monoclinic Sr2CaRuO6 (space group P21/c) was studied in DFT-r2SCAN, where its log moment slope with log volume equals 0.08.
Within MACE-MPA-0 (machine-learned potential), tetragonal TiFe4Al8 (space group I4/mmm) (pressure: 5 GPa) is found to have an elastic constant C44 of 74.27 GPa, a Poisson's ratio (Hill average) of 0.250, a longitudinal speed of sound in a polycrystal of 7.677 km/s, a transverse speed of sound in a polycrystal of 4.432 km/s and an elastic Debye temperature of 618.0 K.